DFT results

Calculations on zinc blende ZnS [F-43m, no. 216] with Stillinger-Weber (force field) yield a conventional cell volume of 158.0 Å³ and a number of formula units Z of 4.

Calculations on Sr2ZrTiO6 [P4/mmm, no. 123] with LDA+U yield a volume of the unit cell of 127.7 Å³ and a number of formula units Z of 1.

With LDA, we obtain for AgCdSn [I4mm, no. 107] a unit-cell volume (6 atoms) of 122.1 Å³ and a volume per atom of 20.35 Å³.

Calculations on MgCd4Te5 [I-4m2, no. 119] with r²SCANh yield a cell volume V of 695.2 Å³ and a number of atoms in the cell of 20.

With r²SCAN, we obtain for KH2N [P42/ncm, no. 138] a conventional cell volume of 201.5 Å³, a number of formula units Z of 4 and a volume per atom of 12.59 Å³.

With PET-OMat-S (machine-learned potential), we obtain for Ti4Rh2Pt2Cu3AgAl4 [I-42m, no. 121] a unit cell volume of 469.5 Å³, a number of atoms in the cell of 32 and a volume per atom of 14.67 Å³.

With r²SCAN+rVV10, we obtain for Li2HgSiSe4 [P-42m, no. 111] a volume of the conventional unit cell of 190.9 Å³ and a number of atoms in the cell of 8.

Calculations on TaNbFe [Imma, no. 74] with HSE yield a cell volume of 185.3 Å³ and a number of atoms in the cell of 12.

Calculations on CrNi6Pb [P4/mmm, no. 123] with MACE-MPA-0 (machine-learned potential) yield a unit cell volume of 99.90 Å³ and a number of formula units Z of 1.

With r²SCAN, we obtain for Sc2MgHfP4 [P2/m] a volume of the unit cell of 149.5 Å³, a number of formula units Z of 1 and a volume per atom of 18.69 Å³.

Calculations on NiCuZn2 [P4/mmm] with GGA-PBE yield a unit cell volume of 50.07 Å³ and a number of formula units Z of 1.

With r²SCAN, we obtain for palladium diphosphide [C2/c, no. 15] a cell volume (12 atoms) of 202.0 Å³.